Simulation summary

Compound	Symmetry	Method	Remark	Result
Ba2ZnHfS5	Cmc2_1	r2SCAN+rVV10 and r2SCAN	signs depend on the cell's orientation	piezoelectric strain coefficient d15 -1.9 pC/N; piezoelectric strain coefficient d24 -4.1 pC/N; piezoelectric strain coefficient d31 -2.1 pC/N; piezoelectric strain coefficient d32 1.6 pC/N; piezoelectric strain coefficient d33 1.8 pC/N
Ga2TiO5	P21	r²SCAN	signs depend on the cell's orientation	piezoelectric strain coefficient d14 0.6 pC/N; piezoelectric strain coefficient d16 1.2 pC/N; piezoelectric strain coefficient d21 -3.5 pC/N; piezoelectric strain coefficient d22 -2.0 pC/N; piezoelectric strain coefficient d23 4.4 pC/N; piezoelectric strain coefficient d25 -6.4 pC/N
CaScAlSiO6	C2	r²SCAN	signs depend on the cell's orientation	piezoelectric strain coefficient d34 1.0 pC/N; piezoelectric strain coefficient d36 -1.1 pC/N
GaAlSeS	P3m1	r2SCAN+rVV10 and r2SCAN	signs depend on the cell's orientation	piezoelectric strain coefficient d15 -1.3 pC/N; piezoelectric strain coefficient d22 0.4 pC/N; piezoelectric strain coefficient d31 0.7 pC/N; piezoelectric strain coefficient d33 -4.7 pC/N
WMo3Te2Se6	P3m1	r2SCAN+rVV10 and r2SCAN	signs depend on the cell's orientation	piezoelectric strain coefficient d15 -0.1 pC/N; piezoelectric strain coefficient d22 0.7 pC/N; piezoelectric strain coefficient d31 0.0 pC/N; piezoelectric strain coefficient d33 -0.2 pC/N
Mg3MnTe4	Pmn2_1	r2SCAN+rVV10 and HSE06	signs depend on the cell's orientation	piezoelectric strain coefficient d15 8.9 pC/N; piezoelectric strain coefficient d24 8.8 pC/N; piezoelectric strain coefficient d31 3.4 pC/N; piezoelectric strain coefficient d32 3.4 pC/N; piezoelectric strain coefficient d33 -6.6 pC/N
Cu2SiSe3	Cmc2_1	r²SCAN	signs depend on the cell's orientation	piezoelectric strain coefficient d15 0.8 pC/N; piezoelectric strain coefficient d24 3.0 pC/N; piezoelectric strain coefficient d31 1.0 pC/N; piezoelectric strain coefficient d32 -0.6 pC/N; piezoelectric strain coefficient d33 -1.6 pC/N
NiAsF	P2_1	r2SCAN and PBEsol+U	signs depend on the cell's orientation	piezoelectric strain coefficient d34 0.1 pC/N; piezoelectric strain coefficient d36 0.0 pC/N
Li2TeO4 (lithium tellurate)	P4_122	r²SCAN	signs depend on the cell's orientation	piezoelectric strain coefficient d14 1.5 pC/N
niocalite (Ca7NbSi4O17F)	-	r²SCAN	signs depend on the cell's orientation	piezoelectric strain coefficient d11 -2.1 pC/N; piezoelectric strain coefficient d12 2.3 pC/N; piezoelectric strain coefficient d13 -0.4 pC/N; piezoelectric strain coefficient d15 15.3 pC/N; piezoelectric strain coefficient d24 0.7 pC/N; piezoelectric strain coefficient d26 2.3 pC/N
BaSrAg2Te2F2	P4mm	r²SCAN	signs depend on the cell's orientation	piezoelectric strain coefficient d15 -4.4 pC/N; piezoelectric strain coefficient d31 -2.4 pC/N; piezoelectric strain coefficient d33 4.5 pC/N
K3La(AsO4)2	P2_1	r²SCAN	signs depend on the cell's orientation	piezoelectric strain coefficient d34 2.6 pC/N; piezoelectric strain coefficient d36 0.1 pC/N
InAl3As4	P-43m	r²SCAN	signs depend on the cell's orientation	piezoelectric strain coefficient d14 -1.2 pC/N